Q: What does DFT-r2SCAN give for Pd2BeZn (P4/mmm)?
A: The volume is 12.6 Å³/atom.

Q: What does DFT-PBEsol give for MgZn2Se2Te (P3m1)?
A: The volume is 25.6 Å³/atom.